Computed values

formula & symmetry & method & total magnetic moment per formula unit [μB] \\
\hline
Ce6Si4S17 & P-1 & revPBE+D3 & 5.00 \\